Calculated properties

Calculations on CrRu5 (Amm2) with r²SCAN yield a volume of the conventional unit cell (Z = 2) of 160.6 Å³ and a volume per atom of 13.38 Å³.
Calculations on orthorhombic LaInTe2 (Amm2) with r2SCAN+rVV10 yield a volume of the conventional unit cell (8 atoms) of 248.2 Å³ and a volume per atom of 31.02 Å³.
With r2SCAN+rVV10, we obtain for Cd5Te4Cl2 (C2) a volume of the conventional unit cell (Z = 4) of 1395 Å³ and a volume per atom of 31.71 Å³.
With optB88-vdW, we obtain for CaHgSn2 (P4/mmm) a volume of the conventional unit cell of 103.9 Å³ and a number of formula units Z of 1.